Simulation summary

formula; space group; system; method; remark; surface energy [J/m2]
NbNiGe(100) slab; Pnma; 12.5 Å thick layer; LDA; doubtful: it includes the strain energy of another functional's geometry; 3.12